Simulation summary

PBEsol+DMFT predicts that Ni3Sn-type Ti3In has a γ_el of 11.968 mJ/(mol K²).

PBEsol+DMFT gives ZrNbSn in I4/mmm ((110) biaxial strain, ε = +1%) a γ_el of 4.416 mJ/(mol K²).

PBEsol+DMFT gives Ru2CoCu in P-6m2 a γ_el of 19.664 mJ/(mol K²).

PBEsol+DMFT gives 2H-vanadium diselenide (VSe2) a γ_el of 15.609 mJ/(mol K²).

PBEsol+DMFT gives a (010)-oriented surface of Y6Rh5Cu in Cmmm (t_film = 7.2 Å) a γ_el of 19.70 mJ/(mol K²).

PBEsol+DMFT predicts that Ni3AgN in Pm-3m (+1.5% biaxial strain in the (001) plane) has a γ_el of 29.565 mJ/(mol K²).

PBEsol+DMFT gives La2CoNiCu2Si4 in P4mm ((110) biaxial strain, ε = +1.5%) a γ_el of 11.50 mJ/(mol K²).

PBEsol+DMFT gives ordered Ta3W0.5Mo0.5 in Fmmm a γ_el of 10.772 mJ/(mol K²).

PBEsol+DMFT gives Mn5Si in P4/mmm a γ_el of 54.720 mJ/(mol K²).

PBEsol+DMFT gives CaRh2O6 in P-31m a γ_el of 44.343 mJ/(mol K²).

PBEsol+DMFT predicts that CoPt3Al4 in R3 has a γ_el of 17.832 mJ/(mol K²).

PBEsol+DMFT predicts that TiHf4AlC2 in P-6m2 has a γ_el of 9.264 mJ/(mol K²).

PBEsol+DMFT gives CoRhAs2 in Pmn21 a γ_el of 6.884 mJ/(mol K²).

PBEsol+DMFT predicts that SrZrNi2 in P4/mmm has a γ_el of 6.392 mJ/(mol K²).

PBEsol+DMFT gives dititanium nitride (Ti2N) in R-3m (lattice fixed to that of Mo2N) a γ_el of 10.482 mJ/(mol K²).

PBEsol+DMFT gives LaRhSi2 in Cmcm a γ_el of 5.228 mJ/(mol K²).

PBEsol+DMFT gives Mn3Fe3PtCo in P4mm ((001) biaxial strain, ε = +1.5%) a γ_el of 92.16 mJ/(mol K²).

PBEsol+DMFT gives Y6IrRhO14 in C2 a γ_el of 38.26 mJ/(mol K²).

PBEsol+DMFT predicts that the (100) surface of GdNiO3 in Pnma (10.9 Å film) has a γ_el of 25.275 mJ/(mol K²).

PBEsol+DMFT gives a (110)-oriented surface of FeRhAl2 in P4/mmm (t_film = 8.2 Å) a γ_el of 50.76 mJ/(mol K²).

PBEsol+DMFT predicts that L12 TiPd3 ((001) biaxial strain, ε = +2%) has a γ_el of 4.080 mJ/(mol K²).

PBEsol+DMFT predicts that NaLi2CrO4 in I-42m has a γ_el of 65.776 mJ/(mol K²).

PBEsol+DMFT predicts that FeNiGe in P-62m has a γ_el of 30.18 mJ/(mol K²).

PBEsol+DMFT gives a (100)-oriented surface of KRh2P2 in I4/mmm (t_film = 3.9 Å) a γ_el of 6.285 mJ/(mol K²).

PBEsol+DMFT gives Co3Al2 in P4/mmm a γ_el of 37.375 mJ/(mol K²).

PBEsol+DMFT gives CrIr5 in Cmmm (on the lattice of CrCu5) a γ_el of 13.068 mJ/(mol K²).

PBEsol+DMFT gives ZnTi2O4 in Cmcm (lattice fixed to that of ZnAl2O4) a γ_el of 6.251 mJ/(mol K²).

PBEsol+DMFT predicts that ordered Ta0.75Nb0.25N in P-6m2 has a γ_el of 0.162 mJ/(mol K²).

PBEsol+DMFT predicts that Fe2Ir in Cmcm (remark: not the ground state) has a γ_el of 14.466 mJ/(mol K²).

PBEsol+DMFT gives Zr4RhFe in I422 a γ_el of 15.450 mJ/(mol K²).

PBEsol+DMFT gives Sr2RhZn in R3m a γ_el of 7.748 mJ/(mol K²).

PBEsol+DMFT predicts that RhNi4 in I4/mmm ((001) biaxial strain, ε = -1%) has a γ_el of 56.15 mJ/(mol K²).